Calculated properties

At the a symmetry test for piezoelectricity level, Mg2NF (Pmma) shows a maximum shear piezoelectric coefficient over all crystal orientations of 0.0 pC/N.

According to r²SCAN, LaNiCdH2 (P6_3/mmc) has a cell volume per atom of 15 Å³/atom.

According to r²SCAN, ScGaO3 (R-3) has a D_calc of 5.08 g/cm³, an energy relative to competing phases of 56 meV atom⁻¹ and a cohesion energy of 5.99 eV per atom.

According to GGA-PBE, YCuP2 (P4/nmm) has a rigidity modulus of 46 GPa and a Young modulus of 121 GPa.